Computed values

[r²SCAN] Sr2AlSbO6 (Fm-3m): r2SCAN gap without the coupling = 3.14 eV
[r²SCAN+rVV10] C13H7Cl2F4Hg2NO2 (P21): energy of formation = -0.33 eV per atom
[HSE06] Ca1 Eu2 N4 U1 (I4/mmm): calculated gap of one spin = 2.19 eV
[r²SCAN] Al12 La2 Ni7 (P-6): volume = 15.3 Å³ per atom
[r²SCAN] Au1 Ca2 Co3 (R-3m), +2% biaxial strain parallel to (10-10), zero out-of-plane strain: lowest optical phonon at the zone centre (negative if imaginary) = 101.7 cm⁻¹
[SG4] Ca6 O1 Si2 (Fm-3m): lowest optical phonon at the zone centre (negative if imaginary) = -68.26 cm⁻¹
[r²SCAN] Ga1 Na1 Te2 (I4/mcm): energy of formation = -0.72 eV per atom
[r²SCAN] KHoW2O8 (KHoW) (C2/c), at T = 300 K: lattice thermal conductivity within one 100 nm grain (a) = 2.0 W/(m K), lattice thermal conductivity within one 100 nm grain (b) = 1.5 W/(m K), lattice thermal conductivity within one 100 nm grain (c) = 2.8 W/(m K)
[HSE06+D3] Al1 Se3 Ti1 (P21/m): volume = 21.9 Å³ per atom
[r²SCAN+rVV10] In4S5 (R-3m): density = 5.16 g/cm³, energy above competing phases = 69 meV/atom, cohesive energy = 3.56 eV/atom, states at Fermi level = 0.21 per eV per atom
[r²SCAN+U] As1 C1 Na3 O7 V1 (P21/m): volume = 12.4 Å³ per atom
[r²SCAN] C4 Cs2 K2 Pd1 Pt1 (P41212), temperature: 300: lattice thermal conductivity along c at 300 K by the Boltzmann equation in r2SCAN = 0.42 W/(m K)
[r²SCAN+D3(BJ)+SOC] Hf3 S1 Se5 (R3): calculated band gap = 0.75 eV
[r²SCAN] Ba4 O9 Sb2 (P63/m): distance to the next valence band = 0.00 eV
[r²SCAN with HSE06 band edges] ZrAs/AlGaN2(000-1) (remark: this method failed its lab check): electron barrier = 0.51 eV, hole barrier = 3.67 eV
[PBEsol] Au1 Nb1 Ti1 (P4/nmm): bulk modulus = 167 GPa
[HSE06] ordered Ga0.125Al0.875N (Cm), C replacing N (C(N)), site 2a: 0.81 0 1: transition level above valence band (+3/+1) = 0.10 eV, transition level below conduction band (+3/+1) = 5.13 eV, transition level above valence band (+1/0) = 0.64 eV, transition level below conduction band (+1/0) = 4.59 eV, transition level above valence band (0/-1) = 1.55 eV, transition level below conduction band (0/-1) = 3.68 eV
[r²SCAN+rVV10] Al3 Re1 Y2 (10-10) (P63/mmc): surface energy = 1.55 J/m²
[PBEsol] Sr2AuSb (Fm-3m): energy of formation = -0.91 eV per atom
[r²SCAN] UNi2Al3 (P6/mmm): energy of formation = -0.53 eV per atom
[r²SCAN] Cu2 Pd3 Zn1 (P-3m1): mean Bader basin volume (Pd) = 15.9 Å³, mean Bader basin volume (Cu) = 11.0 Å³, mean Bader basin volume (Zn) = 10.7 Å³
[r²SCAN] Ti3PtN (Imma): mean Bader charge (Ti) = 1.53 e, mean Bader charge (Pt) = -2.63 e, mean Bader charge (N) = -1.96 e
[r²SCAN+U and HSE06] CaCr2O4 (calcium chromite) (Pmmn): highest polar longitudinal frequency = 717 cm-1
[r²SCAN] Al3 Mn1 (P-6m2): shear modulus = 64 GPa, Young's modulus = 157 GPa